Calculated properties

[rMS-RPBEl] FeRuSi4 (space group #51), m/n superlattice, m = 2, n = 2: volume = 13.3 Å³ per atom
[r²SCAN] barite-type barium selenate: magnetic moment = 0.00 μB per atom
[r²SCAN] Cr2Ir3B5 (space group #44), 193Ir Mössbauer effect: mean isomer shift against Ir metal = 0.33 mm/s
[r²SCAN] potassium lutetium pyrophosphate (KLuP2O7) (space group #14), at T = 300 K: cubic forces at classical thermal displacements percent of harmonic = 13
[r²SCAN] Ba4RhSbO8 (space group #65): formation energy = -2.37 eV per atom
[r2SCAN+rVV10] C14H16O2 (space group #4): electrons per atom (filled shells, C 2p) = 2.8, band centre from the valence band top (filled shells, C 2p) = -4.50 eV, electrons per atom (filled shells, H 1s) = 0.7, band centre from the valence band top (filled shells, H 1s) = -4.98 eV, electrons per atom (filled shells, O 2p) = 4.5, band centre from the valence band top (filled shells, O 2p) = -3.37 eV
[r²SCAN] cadmium germanium nitride (CdGeN2) (space group #33): rms displacement along one axis (N, 0 K) = 5.1 pm, rms displacement along one axis (N, 300 K) = 7.1 pm, rms displacement along one axis (Ge, 0 K) = 3.3 pm, rms displacement along one axis (Ge, 300 K) = 5.8 pm, rms displacement along one axis (Cd, 0 K) = 3.7 pm, rms displacement along one axis (Cd, 300 K) = 7.9 pm
[MS-B86bl] RbFeS2 (space group #12), Cl_S center (2-fold site), 1 in every 20 substituted: net spin moment of the cell = 1.001 μB, largest spin moment on one atom = 3.044 μB
[r²SCAN] CsPaH2F8 (space group #147): electron density of states mass = 36 m_e, effective density of conduction states at 300 K = 5.5e+21 per cm³, distance to the next conduction band = 0.46 eV, hole mass = 15 m_e, hole density of states mass = 23 m_e, effective density of valence states at 300 K = 2.8e+21 per cm³
[r²SCAN] Ni2P/GaN(10-10): interface energy = 1.36 J/m²
[r²SCAN] Sc3RhB7 (space group Cmcm): interband ε2 (3 eV) = 13, interband ε2 (5 eV) = 8.3
[r2SCAN+rVV10] Fm-3m TiN(100) on P63mc AlN(10-10) (remark: this method failed a lab check: work of separation): work of separation = 1.48 J/m²
[r²SCAN] SnTaV3O12 (space group #161) (remark: without LO-TO splitting): highest zone-center phonon = 1056 cm⁻¹
[r2SCAN+rVV10 with HSE06 band edges] rhombohedral NiCl2(0001) on trigonal MgCl2(0001): valence offset (film less substrate) = 0.708 eV, conduction offset (film less substrate) = -2.06 eV
[PET-MAD-S 1.6 (machine-learned potential)] Y2TeS (space group #160): lowest optical phonon at the zone centre (negative if imaginary) = 121.5 cm⁻¹
[r2SCAN+rVV10] CsH2Br3 (space group C2/c): bulk modulus = 11 GPa
[PBEsol] L12 Ni3Ge, +1.6% [111] uniaxial strain: density of states within about 0.2 eV of the Fermi level = 0.595 states/eV per atom, mean Fermi velocity = 1.443 10⁵ m/s, energy relative to the unstrained cell = 2.627 meV/atom, uniaxial stress, positive in tension = 4.720 GPa
[PBEsol] PtRh3 (space group #221): volume = 13.9 Å³ per atom
[r²SCAN] Sc3Hf2NbN6 (space group #12): interband ε2 (0.5 eV) = 3.9, interband ε2 (0.75 eV) = 48, interband ε2 (1 eV) = 38, interband ε2 (1.25 eV) = 23, interband ε2 (1.5 eV) = 12, interband ε2 (2 eV) = 3.9
[r²SCAN] Mg2ZnSb2 (space group #156) (remark: may be too low, without LO-TO splitting): highest phonon frequency = 277 cm-1
[DD-PBE0] cadmium monoxide (CdO) (space group #87): calculated widest gap near the Fermi level = 1.930 eV, calculated gap between filled and empty levels = 1.930 eV; vs expt.: CdO (Fm-3m): optical gap 2.5 eV
[a dielectric-dependent hybrid + SOC] YScO3/CaTiO3 on SrTiO3(001) (remark: this method failed a lab check: barrier for electrons): electron barrier from the first layer into the second = -2.86 eV
[r²SCAN] Mg2TiIn4 (space group I4/mmm): density = 5.80 g/cm³, energy above competing phases = 22 meV/atom, cohesive energy = 2.70 eV/atom, states at Fermi level = 0.28 per eV per atom
[SevenNet-0 (machine-learned potential)] BaMg2AuZn (space group #107) (remark: doubtful: it relaxed to a cell whose proportions differ from the given one's by over 8%): shear modulus (Hill average) = 9.55 GPa, Young's modulus (Hill average) = 26.20 GPa, elastic constant C11 = 50.96 GPa, elastic constant C12 = 22.32 GPa, elastic constant C13 = 31.43 GPa, elastic constant C33 = 35.26 GPa
[r²SCAN] copper(II) cyanamide (CuCN2) (space group #63): electron effective mass = 0.79 electron masses
[PET-MAD-S 1.6 (machine-learned potential)] Hg2Mg2Se3Te (space group #115), +1.6% biaxial strain parallel to (100), zero out-of-plane strain: energy relative to the unstrained cell = 4.658 meV/atom, mean in-plane stress, positive in tension = 1.532 GPa
[HSE06 + SOC] HfSn2F8 (space group #12), conduction-band electrons: Seebeck coefficient at 600 K (doping 1e+18 per cm³) = -713 μV/K, Seebeck coefficient at 600 K (doping 1e+19 per cm³) = -515 μV/K, Seebeck coefficient at 600 K (doping 1e+20 per cm³) = -317 μV/K, Seebeck coefficient at 600 K (doping 1e+21 per cm³) = -122 μV/K
[r²SCAN] BaCuZnSn2 (space group I-4m2): states at Fermi level with spin-orbit coupling = 0.33 per eV per atom
[r2SCAN+U] FeSO4 (space group Pnma), at 600 K: frequency below which heat is carried (50%) = 69 cm-1, frequency below which heat is carried (90%) = 240 cm-1
[DD-r2SCANH] burnt lime (CaO): calculated band gap = 6.74 eV; vs expt.: band gap 7.0 eV
[HSE06+D3] indium monoarsenide (InAs): formation energy = -0.29 eV per atom; vs expt.: formation enthalpy -58.6 kJ/mol, or -0.304 eV/atom (298 K)
[r2SCAN+rVV10] glassy 38.7In2O3–29.4Al2O3–18.5SnO2–13.4ZnO (mol%) (remark: a learned potential made the glass): Cahill-Pohl minimum thermal conductivity at 300 K = 1.0 W/(m K), Cahill-Pohl minimum thermal conductivity at high temperature = 1.1 W/(m K), longitudinal speed of sound = 5.42 km/s, transverse speed of sound = 2.76 km/s